Computed values

* TiSb₃(PO₄)₆ (No. 146): r2SCAN+U magnetic moment 0.00 μB/formula unit
* Hf₂CoN₂ (No. 139): PBEsol+SOC (remark: doubtful) magnetic moment 0.22 μB/formula unit
* Rh₄Fe (No. 166): BEEF-vdW (remark: another spin order may be lower) magnetic moment 2.73 μB/formula unit
* HgFe₂S₄ (No. 121): DFT (r2SCAN) magnetic moment 0.00 μB/formula unit
* Ti₄Ta₂Ga₃C₄ (No. 187): DFT (r2SCAN) magnetic moment 0.00 μB/formula unit
* TaF₃ (No. 2): r2SCAN+rVV10 magnetic moment 0.00 μB/formula unit
* NiPd₂Zn (No. 123): revPBE (remark: doubtful; other calculations of this phase find no net moment) magnetic moment 0.71 μB/formula unit
* ScCrIrO6 (P-31c): DFT (r2SCAN) magnetic moment 0.00 μB/formula unit
* Ho₂Cr₂O₇ (No. 88): r2SCAN+U (remark: 4f moments left out) magnetic moment 4.00 μB/formula unit
* SrMg₃Ni₂O₆ (No. 8): PBE+U magnetic moment 0.00 μB/formula unit
* Ca15HgO16 (Im-3m): DFT (r2SCAN) magnetic moment 0.00 μB/formula unit
* MnFe₂Ga₃ (No. 65): TM (remark: other calculations of this phase find no net moment) magnetic moment 6.10 μB/formula unit